Computed values

With r²SCAN, we obtain for ordered ScSi0.25Ge0.75 (No. 8) a theoretical band gap Eg of 0.00 eV.